Simulation summary

Calculations on trigonal ordered PbGe0.5Sn0.5 (space group No. 156) ((0001) biaxial strain, ε_∥ = -2.4%, ε_⊥ = 0) with PET-OMat-S (machine-learned potential) (remark: without LO-TO splitting) yield a maximum zone-center phonon frequency (no LO-TO splitting) of 175 1/cm.

Calculations on CaLa2Zn (space group P4/mmm) (-0.8% biaxial strain in the (100) plane) with r2SCAN meta-GGA (remark: without LO-TO splitting) yield a maximum zone-center phonon frequency (no LO-TO splitting) of 138 1/cm.

Calculations on tetragonal barium hafnium tantalum oxide (Ba2HfTaO6) (space group No. 123) with DFT (PBEsol) (remark: without LO-TO splitting) yield a maximum zone-center phonon frequency (no LO-TO splitting) of 732 1/cm.

Calculations on tetragonal scandium silver silicide (ScAg2Si2) (space group No. 139) with PET-OMat-S (machine-learned potential) (remark: without LO-TO splitting) yield a maximum zone-center phonon frequency (no LO-TO splitting) of 513 1/cm.